We ran r2SCAN meta-GGA on GaN covered by amorphous Ba0.5Ge0.5O1.09N0.27 (remark: a learned potential made the glass) and found that its density of the dielectric is 4.748 g/cm3 and its electronic dielectric constant of the gate insulator is 3.247.
When InAs covered by amorphous SiO0.8N0.8 is calculated with r2SCAN meta-GGA (remark: a learned potential made the glass; this method failed its lab check), the density of the dielectric is 2.489 g/cm3 and the electronic dielectric constant of the gate insulator is 2.884.
When InGaAs2 covered by amorphous HfO1.71N0.19 is calculated with r2SCAN meta-GGA (remark: a learned potential made the glass; this method failed its lab check), the density of the dielectric is 9.211 g/cm3 and the electronic dielectric constant of the gate insulator is 4.431.
We ran r2SCAN meta-GGA on GaN covered by amorphous Ga0.8Nb0.2O1.7 (remark: a learned potential made the glass) and found that its density of the dielectric is 4.458 g/cm3 and its electronic dielectric constant of the gate insulator is 3.368.